DFT results

| compound | space group | functional | result |
|---|---|---|---|
| MoNNa₅O₄ | Cmcm, no. 63 | r²SCAN shifted to the HSE06 gap | refractive index at 589 nm (along a) 1.87; refractive index at 589 nm (along b) 1.94; refractive index at 589 nm (along c) 1.86 |
| Al₃GaNiY | Cmcm, no. 63 | r²SCAN | unscreened plasma energy of free electrons 4.40 eV; least unscreened plasma energy over polarisations 2.99 eV; lowest plasmon 15.11 eV; sunlight absorbed by an opaque piece 39 %; daylight through a 10 nm film 18 %; width of hyperbolic range 0.00 eV |